DFT results

crystal & symmetry & case & method & remark & result \\
\hline
trigonal InAlRuO$_6$ & P$\bar{3}$1c, No. 163 & 600 K & r²SCAN & - & cubic forces at classical thermal displacements percent of harmonic 21; four phonon percent of heat carrying phonons scattering 8; tunnelling percent of conductivity 12 \\
tetragonal ZrRh$_2$Si$_2$ & I4/mmm, No. 139 & - & r²SCAN & - & field gradient Vzz (Zr) -1.95 ×10²¹ V/m²; field gradient's asymmetry (Zr) 0.00; quadrupole coupling size (Zr) 8.30 MHz; highest NQR line (Zr) 2.49 MHz; field gradient Vzz (Rh) 2.19 ×10²¹ V/m²; field gradient's asymmetry (Rh) 0.00 \\
cubic FeCoNiAl & F$\bar{4}$3m, No. 216 & - & r²SCAN & metallic, and in good metals electrons carry most of the heat & bulk over shear modulus 1.94; longitudinal sound speed 6.57 km/s; transverse sound speed 3.63 km/s; mean sound speed 4.05 km/s; Debye temperature 531 K; minimum lattice thermal conductivity 1.5 W/(m K) \\
monoclinic Ba$_3$Pd$_4$Sn$_2$ & C2/m, No. 12 & - & r²SCAN & - & reflectance (450 nm) 41 %; reflectance (550 nm) 50 %; reflectance (633 nm) 48 %; reflectance (650 nm) 48 % \\
film of CuAl$_2$ (110) (I4/mcm) on Cu (100) (Fm$\bar{3}$m) & - & - & r2SCAN+rVV10 & - & work of separation 3.09 J/m²; shortest distance across 2.38 Å; contact potential -0.0527 eV \\
orthorhombic NaPdNp$_2$S$_4$ & Cmcm, No. 63 & - & r²SCAN & - & band centre from the Fermi level (filled shells, S 3p) -3.48 eV \\
(101) tetragonal Sr$_3$Cu$_2$Sc$_2$O$_5$S$_2$ surface & I4/mmm, No. 139 & - & r²SCAN & - & surface energy 0.9 J/m² \\
orthorhombic Ba$_3$ZnGa & Cmcm, No. 63 & - & r2SCAN+rVV10 & - & unscreened plasma energy of free electrons 2.77 eV; least unscreened plasma energy over polarisations 1.54 eV; lowest plasmon 7.12 eV; plasmonic quality −ε1/ε2 at 633 nm 0.50; sunlight absorbed by an opaque piece 39 %; daylight through a 10 nm film 32 % \\
NbV3O8 & Cm & at 600 K & r2SCAN+U & - & cubic forces at classical thermal displacements percent of harmonic 23; four phonon percent of heat carrying phonons scattering 13; tunnelling percent of conductivity 21 \\
rhombohedral CdHgS$_2$ & R3m, No. 160 & - & HSE06 & - & calculated smallest direct gap 1.011 eV \\
triclinic Y$_3$Fe$_2$Al$_4$ & P$\bar{1}$, No. 2 & - & r²SCAN & - & log moment slope with log volume 0.74; hydrostatic bulk modulus 82.0 GPa \\
rhombohedral Y$_8$SiP$_3$Se$_4$ & R$\bar{3}$m, No. 166 & - & r²SCAN & - & elastic constant (C11) 154 GPa; elastic constant (C12) 40.6 GPa; elastic constant (C13) 53.9 GPa; elastic constant (C33) 134 GPa; elastic constant (C44) 68.2 GPa; elastic constant (C14) -19.5 GPa \\
film of ZrO$_2$ (001) (P4$_2$/nmc) on Ba$_2$OTe (001) (P4/nmm) & - & - & r2SCAN+rVV10 & - & work of separation 0.63 J/m²; shortest distance across 2.85 Å; interface dipole 1.31 eV \\
hexagonal Cs$_4$K$_2$SbAs & P$\bar{6}$m2, No. 187 & - & r2SCAN+rVV10 & - & quadrupole coupling size (As) 8.18 MHz; highest NQR line (As) 4.09 MHz \\
tetragonal HfPd$_7$Sb$_2$ & I4/mmm, No. 139 & - & r²SCAN & - & absorption of a small sphere in water (400 to 700 nm) 13 μm²/μm³; absorption of a small sphere in water (700 to 1350 nm) 4.5 μm²/μm³ \\
trigonal RbLiOsBr$_6$ & P312, No. 149 & 189Os Mössbauer spectroscopy & r2SCAN+rVV10 & - & isomer shift against a source of ¹⁸⁹Ir (Os) 1.08 mm/s \\